According to DFT (r2SCAN), ScMgIn [P3m1] has a volume of 22.1 Å³ per atom.
According to optB88-vdW, TiVS2Te2 [P-6m2] has a volume of 22.3 Å³ per atom.